compound	symmetry	theory	result
V2Se3S	Pm	r²SCAN+rVV10	volume 20 Å³/atom
C16H15NO	P1	r²SCAN+rVV10	mean Bader charge (C) 0.11 e; mean Bader charge (H) 0.05 e; mean Bader charge (O) -1.25 e; mean Bader charge (N) -1.29 e